Cu2 Ga1 In1 S4 [I-4] | a learned potential, harmonic, on a structure that the potential relaxed and DFT didn't | first phononic band gap edge ratio from a machine-learned interatomic potential (upper/lower, 1 when there is no gap): 1.05 | zero-point energy from a machine-learned potential: 38.9 meV per atom | S<sub>vib</sub> (298 K, MLIP): 248.8 J/(mol K)
Bi3AlO6 [P21] | a learned potential, harmonic, on a structure that the potential relaxed and DFT didn't | first phononic band gap edge ratio from a machine-learned interatomic potential (upper/lower, 1 when there is no gap): 1.07 | zero-point energy from a machine-learned potential: 56.2 meV per atom | S<sub>vib</sub> (298 K, MLIP): 260 J/(mol K)
Cr1 Ru1 Te3 [Pm] | PET-OMat, harmonic, on a structure that the potential relaxed and DFT didn't | first phononic band gap edge ratio from a machine-learned interatomic potential (upper/lower, 1 when there is no gap): 1 | zero-point energy from a machine-learned potential: 26.2 meV per atom | S<sub>vib</sub> (298 K, MLIP): 187.0 J/(mol K)
CuPdTe3 [P-3m1] | PET-MAD, harmonic, on a structure that the potential relaxed and DFT didn't | first phononic band gap edge ratio from a machine-learned interatomic potential (upper/lower, 1 when there is no gap): 1 | zero-point energy from a machine-learned potential: 22.6 meV per atom | S<sub>vib</sub> (298 K, MLIP): 207.0 J/(mol K)
Lu2ZnO4 [Pnma] | PET-MAD, harmonic, on a structure that the potential relaxed and DFT didn't | first phononic band gap edge ratio from a machine-learned interatomic potential (upper/lower, 1 when there is no gap): 1.05 | zero-point energy from a machine-learned potential: 55.9 meV per atom | S<sub>vib</sub> (298 K, MLIP): 163.8 J/(mol K)
Sc2 Se6 Si1 Sn1 [P-1] | PET-MAD, harmonic, on a structure that the potential relaxed and DFT didn't | first phononic band gap edge ratio from a machine-learned interatomic potential (upper/lower, 1 when there is no gap): 1.43 | zero-point energy from a machine-learned potential: 30.7 meV per atom | S<sub>vib</sub> (298 K, MLIP): 361 J/(mol K)
Be1 I12 Y6 [R-3] | a learned potential, harmonic, on a structure that the potential relaxed and DFT didn't | first phononic band gap edge ratio from a machine-learned interatomic potential (upper/lower, 1 when there is no gap): 1.11 | zero-point energy from a machine-learned potential: 21.4 meV per atom | S<sub>vib</sub> (298 K, MLIP): 882 J/(mol K)
ScSnSbS5 [P21/m] | PET-MAD, harmonic, on a structure that the potential relaxed and DFT didn't | first phononic band gap edge ratio from a machine-learned interatomic potential (upper/lower, 1 when there is no gap): 1 | zero-point energy from a machine-learned potential: 35.6 meV per atom | S<sub>vib</sub> (298 K, MLIP): 250.4 J/(mol K)
Pt3S2 [Pmmm] | PET-MAD, harmonic, on a structure that the potential relaxed and DFT didn't | first phononic band gap edge ratio from a machine-learned interatomic potential (upper/lower, 1 when there is no gap): 1.49 | zero-point energy from a machine-learned potential: 40.5 meV per atom | S<sub>vib</sub> (298 K, MLIP): 155.5 J/(mol K)
Al1 C1 [R-3m] | PET-MAD, harmonic, on a structure that the potential relaxed and DFT didn't | first phononic band gap edge ratio from a machine-learned interatomic potential (upper/lower, 1 when there is no gap): 1.06 | zero-point energy from a machine-learned potential: 92.1 meV per atom | S<sub>vib</sub> (298 K, MLIP): 25.2 J/(mol K)
Cd1 La6 Y1 [R32] | a learned potential, harmonic, on a structure that the potential relaxed and DFT didn't | first phononic band gap edge ratio from a machine-learned interatomic potential (upper/lower, 1 when there is no gap): 1 | zero-point energy from a machine-learned potential: 13.6 meV per atom | S<sub>vib</sub> (298 K, MLIP): 422.4 J/(mol K)
Au1 Ge1 [Cmmm] | a learned potential, harmonic, on a structure that the potential relaxed and DFT didn't | first phononic band gap edge ratio from a machine-learned interatomic potential (upper/lower, 1 when there is no gap): 1 | zero-point energy from a machine-learned potential: 26.1 meV per atom | S<sub>vib</sub> (298 K, MLIP): 79.6 J/(mol K)
Cu2 Pt1 Sc3 [P-3m1] | a learned potential, harmonic, on a structure that the potential relaxed and DFT didn't | first phononic band gap edge ratio from a machine-learned interatomic potential (upper/lower, 1 when there is no gap): 1.15 | zero-point energy from a machine-learned potential: 28.1 meV per atom | S<sub>vib</sub> (298 K, MLIP): 219.6 J/(mol K)
O1 Se1 Zr1 [R-3m] | PET-MAD, harmonic, on a structure that the potential relaxed and DFT didn't | first phononic band gap edge ratio from a machine-learned interatomic potential (upper/lower, 1 when there is no gap): 1 | zero-point energy from a machine-learned potential: 46.5 meV per atom | S<sub>vib</sub> (298 K, MLIP): 78.0 J/(mol K)
Ni3 P5 W1 [P2<sub>1</sub>/m] | PET-MAD, harmonic, on a structure that the potential relaxed and DFT didn't | first phononic band gap edge ratio from a machine-learned interatomic potential (upper/lower, 1 when there is no gap): 1 | zero-point energy from a machine-learned potential: 47.8 meV per atom | S<sub>vib</sub> (298 K, MLIP): 213.3 J/(mol K)
Ba1 C1 V1 [P4/nmm] | PET-OMat, harmonic, on a structure that the potential relaxed and DFT didn't | first phononic band gap edge ratio from a machine-learned interatomic potential (upper/lower, 1 when there is no gap): 1.26 | zero-point energy from a machine-learned potential: 56.5 meV per atom | S<sub>vib</sub> (298 K, MLIP): 90.3 J/(mol K)
Ge1 Nb1 O4 [Cc] | PET-MAD, harmonic, on a structure that the potential relaxed and DFT didn't | first phononic band gap edge ratio from a machine-learned interatomic potential (upper/lower, 1 when there is no gap): 1 | zero-point energy from a machine-learned potential: 68.3 meV per atom | S<sub>vib</sub> (298 K, MLIP): 114.6 J/(mol K)
Co39 Ga38 Zr3 [P4/m] | a learned potential, harmonic, on a structure that the potential relaxed and DFT didn't | first phononic band gap edge ratio from a machine-learned interatomic potential (upper/lower, 1 when there is no gap): 1.03 | zero-point energy from a machine-learned potential: 34.0 meV per atom | S<sub>vib</sub> (298 K, MLIP): 2424 J/(mol K)
Ba1 O7 W2 [P2<sub>1</sub>/c] | PET-MAD, harmonic, on a structure that the potential relaxed and DFT didn't | first phononic band gap edge ratio from a machine-learned interatomic potential (upper/lower, 1 when there is no gap): 1.21 | zero-point energy from a machine-learned potential: 68.1 meV per atom | S<sub>vib</sub> (298 K, MLIP): 219 J/(mol K)
Ni3 P4 W1 [P-6m2] | PET-MAD, harmonic, on a structure that the potential relaxed and DFT didn't | first phononic band gap edge ratio from a machine-learned interatomic potential (upper/lower, 1 when there is no gap): 1 | zero-point energy from a machine-learned potential: 44.8 meV per atom | S<sub>vib</sub> (298 K, MLIP): 203.2 J/(mol K)
Ni15Sb2As4 [P63cm], element: Sb | a learned potential, harmonic, on a structure that the potential relaxed and DFT didn't | first phononic band gap edge ratio from a machine-learned interatomic potential (upper/lower, 1 when there is no gap): 1 | zero-point energy from a machine-learned potential: 32.3 meV per atom | S<sub>vib</sub> (298 K, MLIP): 691 J/(mol K) | Sb phonon band center (MLIP): 158 cm^-1 | MLIP-predicted per-axis RMS thermal displacement of Sb atoms at 298 K: 0.0851 Å
Cr1 Hf1 O5 [P4<sub>1</sub>2<sub>1</sub>2] | PET-MAD, harmonic, on a structure that the potential relaxed and DFT didn't | first phononic band gap edge ratio from a machine-learned interatomic potential (upper/lower, 1 when there is no gap): 1.22 | zero-point energy from a machine-learned potential: 76.2 meV per atom | S<sub>vib</sub> (298 K, MLIP): 133.7 J/(mol K)
Pa2CrSi2 [Immm] | PET-OMat, harmonic, on a structure that the potential relaxed and DFT didn't | first phononic band gap edge ratio from a machine-learned interatomic potential (upper/lower, 1 when there is no gap): 1.26 | zero-point energy from a machine-learned potential: 38.1 meV per atom | S<sub>vib</sub> (298 K, MLIP): 154.0 J/(mol K)
Zr8NbPb3C6 [P63/mcm], element: Pb | a learned potential, harmonic, on a structure that the potential relaxed and DFT didn't | first phononic band gap edge ratio from a machine-learned interatomic potential (upper/lower, 1 when there is no gap): 1.72 | zero-point energy from a machine-learned potential: 56.7 meV per atom | S<sub>vib</sub> (298 K, MLIP): 430 J/(mol K) | Pb phonon band center (MLIP): 87 cm^-1 | MLIP-predicted per-axis RMS thermal displacement of Pb atoms at 298 K: 0.079 Å